Simulation summary

Within r2SCAN, tetragonal FeCo4Ir (space group P4/mmm) is found to have a net magnetic moment of 11.7 μB/formula unit.
tetragonal Pu2InSi (space group P4/mmm) was studied in PBEsol (remark: not the ground state), where its net moment per formula unit equals 0.00 μB.
Within r2SCAN, hexagonal MnCoGe (space group P63/mmc) is found to have a total magnetic moment per formula unit of 4.33 μB.
rhombohedral HfTi2Zn9 (space group R-3m) was studied in r2SCAN, where its total magnetic moment equals 0.00 μB/formula unit.
Within LDA, cubic Co2GaGe (space group Fm-3m) is found to have a magnetic moment of 1.16 μB per formula unit.
Within r2SCAN, orthorhombic K3Ni2O4 (space group Cmcm) is found to have a magnetic moment per formula unit of 0.00 μB.
rhombohedral HfTaC (space group R-3m) was studied in rev-vdW-DF2, where its net moment equals 0.00 μB/formula unit.
Within r2SCAN, Sc3Zr2TiCo6 (space group Cmmm) (remark: doubtful; another spin order may be lower) is found to have a net moment per formula unit of 3.53 μB.
triclinic C4H4N2Br2 (space group P-1) was studied in r²SCAN+D4, where its net moment equals 0.00 μB/formula unit.
Within optB86b-vdW, hexagonal Th7Rh3 (space group P63mc) is found to have a total magnetic moment of 0.00 μB/formula unit.
Within HSE06, Sr2MnSeO6 (space group I4/m) (remark: not the ground state) is found to have a total magnetic moment of 3.0 μB per formula unit.
Within r2SCAN, tetragonal VCrRhPt (space group I-4m2) is found to have a net moment of 0.00 μB/formula unit.
Within HSE12, hexagonal Ba2PdNiSb2 (space group P-6m2) is found to have a total spin moment of 1.18 μB/formula unit.
cubic yttrium platinum antimonide (space group F-43m) was studied in HSEsol, where its magnetic moment per formula unit equals 0.00 μB.
HPC-bismuth(III) oxide was studied in r2SCAN, where its net magnetic moment equals 0.00 μB/formula unit.
Within PBEsol, tetragonal Co5Ir (space group P4/mmm) (remark: another spin order may be lower) is found to have a magnetic moment of 7.68 μB/formula unit.
Within PBE, cubic V6Ni6C (space group Fd-3m) is found to have a net magnetic moment of 0.00 μB per formula unit.
Within r2SCAN, CePu4O10 (space group I4/mmm) is found to have a M_tot per f.u. of 0.00 μB.
Within r²SCAN+U, monoclinic Ca4FeO5 (space group C2/m) is found to have a M_tot per f.u. of 0.00 μB.
trigonal Ni2In2O5 (space group P-3) was studied in r²SCAN+U, where its total magnetic moment equals 0.00 μB/formula unit.
Within vdW-DF-cx, moncheite (platinum ditelluride) is found to have a total magnetic moment of 0.00 μB per formula unit.
Within r2SCAN, Sc3Hg4C (space group P21/m) is found to have a M_tot per f.u. of 0.35 μB.
Within optB86b-vdW, Fe7C3 (space group Pnma) is found to have a total spin moment per formula unit of 11.67 μB.
Within r2SCAN, tetragonal Mn3Pt12Zn (space group P4/mmm) is found to have a total magnetic moment per formula unit of 13.54 μB.